First-principles data

CsIrTe<sub>2</sub> (P-3m1) / r2SCAN / cell volume V (4 atoms) 124.9 Å³
MnFePt (Imm2) / PBEsol (remark: not the ground state) / cell volume (Z = 2) 78.18 Å³
HfZrTaSe<sub>6</sub> (R3) / LDA / conventional cell volume (hexagonal axes, 27 atoms) 595.6 Å³ / volume per atom 22.06 Å³
LaCl (P6<sub>3</sub>/mmc) / r²SCAN+rVV10 / cell volume (4 atoms) 100.1 Å³ / volume per atom 25.02 Å³